First-principles data

Within r2SCAN meta-GGA, Pt4Ru2W (space group #12) is found to have a W-site Vzz of 5.90 ×10²¹ V/m², a Ru-site Vzz of 1.89 ×10²¹ V/m², a Ru quadrupolar asymmetry parameter ηQ of 0.54, a Ru quadrupolar coupling magnitude of 21.0 MHz and a maximum ruthenium nuclear quadrupole resonance (NQR) frequency of 6.00 MHz.
Within r2SCAN meta-GGA, Sn3PtNi2La3 (space group #189) is found to have a La-site Vzz of 5.93 ×10²¹ V/m², a La quadrupolar asymmetry parameter ηQ of 0.29, a La quadrupolar coupling magnitude of 29.6 MHz, a maximum lanthanum nuclear quadrupole resonance (NQR) frequency of 6.28 MHz, a Ni-site Vzz of 8.06 ×10²¹ V/m² and a Ni quadrupolar asymmetry parameter ηQ of 0.00.
Within r2SCAN+rVV10, C16H13ClINO (space group #2) is found to have an O-site Vzz of -14.1 ×10²¹ V/m², an O quadrupolar asymmetry parameter ηQ of 0.35, an O quadrupolar coupling magnitude of 8.70 MHz, a maximum oxygen nuclear quadrupole resonance (NQR) frequency of 2.55 MHz, a N-site Vzz of -9.80 ×10²¹ V/m² and a N quadrupolar asymmetry parameter ηQ of 0.09.
Within r2SCAN meta-GGA, In5IrLa3 (space group #189) is found to have a La-site Vzz of -5.56 ×10²¹ V/m², a La quadrupolar coupling magnitude of 27.7 MHz and a maximum lanthanum nuclear quadrupole resonance (NQR) frequency of 5.94 MHz.
CaMg(HAsO4)2·2H2O (space group #2) was studied in r2SCAN+rVV10, where its Ca-site Vzz equals 2.59 ×10²¹ V/m², its Ca quadrupolar asymmetry parameter ηQ equals 0.86, its Ca quadrupolar coupling magnitude equals 2.56 MHz, its maximum calcium nuclear quadrupole resonance (NQR) frequency equals 0.505 MHz, its Mg-site Vzz equals 1.01 ×10²¹ V/m² and its Mg quadrupolar asymmetry parameter ηQ equals 0.44.
Zn2AuMgBa (space group #44) was studied in r2SCAN meta-GGA, where its Ba-site Vzz equals -2.48 ×10²¹ V/m², its Ba quadrupolar asymmetry parameter ηQ equals 0.78, its Ba quadrupolar coupling magnitude equals 14.2 MHz, its maximum barium nuclear quadrupole resonance (NQR) frequency equals 7.76 MHz, its Mg-site Vzz equals -0.18 ×10²¹ V/m² and its Mg quadrupolar asymmetry parameter ηQ equals 0.84.
Within r2SCAN meta-GGA, Ni3ZnSi2 (space group P6/mmm) is found to have a Ni-site Vzz of 3.73 ×10²¹ V/m², a Ni quadrupolar asymmetry parameter ηQ of 0.26, a Ni quadrupolar coupling magnitude of 14.6 MHz, a maximum nickel nuclear quadrupole resonance (NQR) frequency of 7.38 MHz, a Zn-site Vzz of 12.8 ×10²¹ V/m² and a Zn quadrupolar asymmetry parameter ηQ of 0.00.
Within r2SCAN meta-GGA, Pd14CrTe (space group #123) is found to have a Cr-site Vzz of 1.33 ×10²¹ V/m², a Cr quadrupolar asymmetry parameter ηQ of 0.00, a Cr quadrupolar coupling magnitude of 4.81 MHz, a maximum chromium nuclear quadrupole resonance (NQR) frequency of 2.40 MHz, a Te-site Vzz of -4.25 ×10²¹ V/m² and a Te quadrupolar asymmetry parameter ηQ of 0.00.
Np3InRb2O12 (space group #12) was studied in r2SCAN+U, where its Rb-site Vzz equals 0.64 ×10²¹ V/m², its Rb quadrupolar asymmetry parameter ηQ equals 0.12, its Rb quadrupolar coupling magnitude equals 2.08 MHz, its maximum rubidium nuclear quadrupole resonance (NQR) frequency equals 1.04 MHz, its In-site Vzz equals 2.99 ×10²¹ V/m² and its In quadrupolar asymmetry parameter ηQ equals 0.61.
CsCO2N5 (space group #15) was studied in r2SCAN meta-GGA, where its Cs-site Vzz equals -2.58 ×10²¹ V/m², its Cs quadrupolar asymmetry parameter ηQ equals 0.38, its Cs quadrupolar coupling magnitude equals 0.214 MHz, its maximum cesium nuclear quadrupole resonance (NQR) frequency equals 0.045 MHz, its C-site Vzz equals 1.61 ×10²¹ V/m² and its C quadrupolar asymmetry parameter ηQ equals 0.11.
Within r2SCAN+rVV10, MoW3Te4Se4 (space group #156) is found to have a Mo-site Vzz of -4.43 ×10²¹ V/m², a Mo quadrupolar asymmetry parameter ηQ of 0.00, a Mo quadrupolar coupling magnitude of 2.36 MHz and a maximum molybdenum nuclear quadrupole resonance (NQR) frequency of 0.707 MHz.
Pt6La2GeB (space group #107) was studied in r2SCAN meta-GGA, where its La-site Vzz equals 1.88 ×10²¹ V/m², its La quadrupolar coupling magnitude equals 9.38 MHz, its Ge-site Vzz equals -3.04 ×10²¹ V/m² and its Ge quadrupolar asymmetry parameter ηQ equals 0.00.
MnCaBaF7 (space group #14) was studied in r2SCAN+U, where its Ba-site Vzz equals 7.74 ×10²¹ V/m², its Ba quadrupolar asymmetry parameter ηQ equals 0.56, its Ba quadrupolar coupling magnitude equals 44.2 MHz, its maximum barium nuclear quadrupole resonance (NQR) frequency equals 23.2 MHz, its Ca-site Vzz equals 2.59 ×10²¹ V/m² and its Ca quadrupolar asymmetry parameter ηQ equals 0.41.
Within r2SCAN meta-GGA, Pt5SrSi2 (space group #71) is found to have a Sr-site Vzz of 3.59 ×10²¹ V/m², a Sr quadrupolar asymmetry parameter ηQ of 0.29, a Sr quadrupolar coupling magnitude of 26.5 MHz, a maximum strontium nuclear quadrupole resonance (NQR) frequency of 4.38 MHz, a Si-site Vzz of 3.58 ×10²¹ V/m² and a Si quadrupolar asymmetry parameter ηQ of 0.01.
Ca3Ga2Sn4 (space group C2/m) was studied in r2SCAN meta-GGA, where its Ga-site Vzz equals 4.16 ×10²¹ V/m², its Ga quadrupolar asymmetry parameter ηQ equals 0.22, its Ga quadrupolar coupling magnitude equals 17.2 MHz and its maximum gallium nuclear quadrupole resonance (NQR) frequency equals 8.67 MHz.
Within r2SCAN+rVV10, TlSr4Sb3O (space group #140) is found to have an O-site Vzz of -0.20 ×10²¹ V/m², an O quadrupolar asymmetry parameter ηQ of 0.00, an O quadrupolar coupling magnitude of 0.124 MHz and a maximum oxygen nuclear quadrupole resonance (NQR) frequency of 0.037 MHz.
Within r2SCAN meta-GGA, Al2ZnZr3 (space group #123) is found to have a Zn-site Vzz of -3.63 ×10²¹ V/m², a Zn quadrupolar asymmetry parameter ηQ of 0.00, a Zn quadrupolar coupling magnitude of 10.7 MHz, a maximum zinc nuclear quadrupole resonance (NQR) frequency of 3.21 MHz, an Al-site Vzz of -2.64 ×10²¹ V/m² and an Al quadrupolar asymmetry parameter ηQ of 0.00.
Within r2SCAN meta-GGA, BiPd3As (space group #71) is found to have a Bi-site Vzz of 23.0 ×10²¹ V/m², a Bi quadrupolar asymmetry parameter ηQ of 0.21, a Bi quadrupolar coupling magnitude of 235 MHz, a maximum bismuth nuclear quadrupole resonance (NQR) frequency of 39.0 MHz, an As-site Vzz of 0.99 ×10²¹ V/m² and an As quadrupolar asymmetry parameter ηQ of 0.53.
Within r2SCAN meta-GGA, CdUTiO6 (space group P-31c) is found to have a Cd-site Vzz of 1.24 ×10²¹ V/m², a Cd quadrupolar asymmetry parameter ηQ of 0.00, a U-site Vzz of 49.8 ×10²¹ V/m², a U quadrupolar asymmetry parameter ηQ of 0.00, a Ti-site Vzz of 1.81 ×10²¹ V/m² and a Ti quadrupolar asymmetry parameter ηQ of 0.00.
Within r2SCAN+U, MnLi2F5 (space group #15) is found to have a Li-site Vzz of -0.058 ×10²¹ V/m², a Li quadrupolar asymmetry parameter ηQ of 0.78, a Li quadrupolar coupling magnitude of 0.056 MHz, a maximum lithium nuclear quadrupole resonance (NQR) frequency of 0.031 MHz, a Mn-site Vzz of -5.80 ×10²¹ V/m² and a Mn quadrupolar asymmetry parameter ηQ of 0.21.
Hf2MnFe5B2 (space group P4/mbm) was studied in r2SCAN meta-GGA, where its Hf-site Vzz equals -7.21 ×10²¹ V/m², its Hf quadrupolar asymmetry parameter ηQ equals 0.32, its Hf quadrupolar coupling magnitude equals 587 MHz, its maximum hafnium nuclear quadrupole resonance (NQR) frequency equals 125 MHz, its Mn-site Vzz equals -1.78 ×10²¹ V/m² and its Mn quadrupolar asymmetry parameter ηQ equals 0.00.
Ag2Mg4La (space group #136) was studied in r2SCAN meta-GGA, where its La-site Vzz equals 3.43 ×10²¹ V/m², its La quadrupolar asymmetry parameter ηQ equals 0.89, its La quadrupolar coupling magnitude equals 17.1 MHz, its maximum lanthanum nuclear quadrupole resonance (NQR) frequency equals 3.34 MHz, its Mg-site Vzz equals 0.79 ×10²¹ V/m² and its Mg quadrupolar asymmetry parameter ηQ equals 0.11.
Within r2SCAN meta-GGA, La3Pt8Sn (space group R3m) is found to have a Sn-site Vzz of -2.28 ×10²¹ V/m² and a Sn quadrupolar asymmetry parameter ηQ of 0.00.
LaAtBr (space group #63) was studied in r2SCAN+rVV10, where its La-site Vzz equals 5.57 ×10²¹ V/m², its La quadrupolar asymmetry parameter ηQ equals 0.11, its La quadrupolar coupling magnitude equals 27.7 MHz, its maximum lanthanum nuclear quadrupole resonance (NQR) frequency equals 5.94 MHz, its At-site Vzz equals 2.05 ×10²¹ V/m² and its At quadrupolar asymmetry parameter ηQ equals 0.09.
Within r2SCAN meta-GGA, SnNi2Y2 (space group #71) is found to have a Sn-site Vzz of 2.19 ×10²¹ V/m² and a Sn quadrupolar asymmetry parameter ηQ of 0.61.
Sn6CaSr2 (space group #12) was studied in r2SCAN meta-GGA, where its Sr-site Vzz equals -1.82 ×10²¹ V/m², its Sr quadrupolar asymmetry parameter ηQ equals 0.70, its Sr quadrupolar coupling magnitude equals 13.4 MHz, its maximum strontium nuclear quadrupole resonance (NQR) frequency equals 2.15 MHz, its Ca-site Vzz equals 0.69 ×10²¹ V/m² and its Ca quadrupolar asymmetry parameter ηQ equals 0.83.
Within r2SCAN meta-GGA, Ni16GeP5 (space group #2) is found to have a Ge-site Vzz of 6.10 ×10²¹ V/m², a Ge quadrupolar asymmetry parameter ηQ of 0.37, a Ge quadrupolar coupling magnitude of 28.9 MHz and a maximum germanium nuclear quadrupole resonance (NQR) frequency of 4.76 MHz.
HgSrNa2Br6 (space group #146) was studied in r2SCAN+rVV10, where its Sr-site Vzz equals 1.06 ×10²¹ V/m², its Sr quadrupolar asymmetry parameter ηQ equals 0.00, its Sr quadrupolar coupling magnitude equals 7.81 MHz and its maximum strontium nuclear quadrupole resonance (NQR) frequency equals 1.30 MHz.
NiCu2Ge (space group #139) was studied in r2SCAN meta-GGA, where its Cu-site Vzz equals 0.84 ×10²¹ V/m², its Cu quadrupolar asymmetry parameter ηQ equals 0.00, its Cu quadrupolar coupling magnitude equals 4.45 MHz, its maximum copper nuclear quadrupole resonance (NQR) frequency equals 2.23 MHz, its Ni-site Vzz equals -6.93 ×10²¹ V/m² and its Ni quadrupolar asymmetry parameter ηQ equals 0.00.
Within r2SCAN meta-GGA, ZnYAsO (space group #129) is found to have an Y-site Vzz of 8.59 ×10²¹ V/m², an Y quadrupolar asymmetry parameter ηQ of 0.00, a Zn-site Vzz of -0.84 ×10²¹ V/m², a Zn quadrupolar asymmetry parameter ηQ of 0.00, a Zn quadrupolar coupling magnitude of 2.48 MHz and a maximum zinc nuclear quadrupole resonance (NQR) frequency of 0.744 MHz.
Ba2MgZn4Al3 (space group P-4m2) was studied in r2SCAN meta-GGA, where its Ba-site Vzz equals 3.56 ×10²¹ V/m², its Ba quadrupolar asymmetry parameter ηQ equals 0.53, its Ba quadrupolar coupling magnitude equals 20.3 MHz, its maximum barium nuclear quadrupole resonance (NQR) frequency equals 10.6 MHz, its Mg-site Vzz equals 0.66 ×10²¹ V/m² and its Mg quadrupolar asymmetry parameter ηQ equals 0.00.
Within r2SCAN meta-GGA, Co5Mo (space group #189) is found to have a Mo-site Vzz of 2.78 ×10²¹ V/m², a Mo quadrupolar asymmetry parameter ηQ of 0.00, a Mo quadrupolar coupling magnitude of 1.48 MHz and a maximum molybdenum nuclear quadrupole resonance (NQR) frequency of 0.444 MHz.